| Compound | Symmetry | Functional | γ [mJ/(mol K²)] |
|---|---|---|---|
| La2Pd2Cu | Immm | PBEsol+DMFT | 9.045 |
| NbS3Te3Zr2 | P3m1 | PBEsol+DMFT | 17.163 |